* InS in R3m: SevenNet-0+D3(BJ) (machine-learned potential) unit cell volume (hexagonal axes) 312.3 Å³, number of atoms in the cell 12
* CsCl-type ScMg: DFT-PBE cell volume 46.59 Å³, number of formula units Z 1
* ZrBaN₂ in P4/nmm: r2SCAN+rVV10 unit cell volume 144.8 Å³, number of formula units Z 2
* InGa2Al3Sb6 in Pmm2: DFT (LDA) unit cell volume (12 atoms) 348.1 Å³
* Pb3Hf2O7 in I4/mmm: DFT-PBEsol unit-cell volume (Z = 2) 353.8 Å³
* TaSc₂AsN₄ in P6̄m2: PET-MAD-S 1.6 (machine-learned potential) volume of the unit cell (8 atoms) 88.89 Å³
* Be₂TaB₆ in P6₃/mmc: DFT-r2SCAN unit cell volume (Z = 2) 146.5 Å³
* monoclinic WO₂: PBE0 unit-cell volume 132.1 Å³, number of formula units Z 4, volume per atom 11.01 Å³
* ZnVO3 in Cc: DFT-r2SCAN unit cell volume 198.8 Å³, number of atoms in the cell 20
* Y5Sc3P8 in R-3m: N12-SX unit cell volume (hexagonal axes) 999.7 Å³, number of formula units Z 3
* Ga2AlN2P in Imm2: DFT-PBEsol conventional cell volume (12 atoms) 164.1 Å³
* Pd₆Sr₂Ge in C2/m: DFT-r2SCAN unit cell volume 343.4 Å³, number of formula units Z 2
* scrutinyite-type SnO₂: DFT-r2SCAN unit cell volume 142.4 Å³, number of formula units Z 4
* PbSrO₂ in Fdd2: rev-vdW-DF2 cell volume V 569.3 Å³, number of formula units Z 8, volume per atom 17.79 Å³
* Al₂Te₅ in C2/m: optB86b-vdW unit cell volume (14 atoms) 448.6 Å³
* Cr₄FeKSe₈ in F4̄3m: DFT-r2SCAN conventional cell volume 1298 Å³, number of formula units Z 4